formula & symmetry & functional & cell volume [Å³] & number of atoms in the cell \\
\hline
Pd5Te2 & C2/c & DFT (r2SCAN) & 510.2 & 28 \\